DFT results

Within r2SCAN+rVV10, Ag2InSe3 [Fdd2] is found to have an electric field gradient (EFG) Vzz at indium nuclei of -3.13 ×10²¹ V/m², a (Vxx − Vyy)/Vzz at the In site of 0.68, a magnitude of CQ(In) of 58.5 MHz and a highest zero-field quadrupole resonance frequency of the In nuclei of 9.37 MHz.